Calculated properties

* Ge3Se4 (Pm): r²SCAN+rVV10 density 4.97 g/cm3, energy relative to competing phases 26 meV/atom, E_coh 3.53 eV/atom
* Ba2CeZrO6 (R-3): r2SCAN density 6.25 g/cm3, energy relative to competing phases 13 meV/atom, E_coh 6.58 eV/atom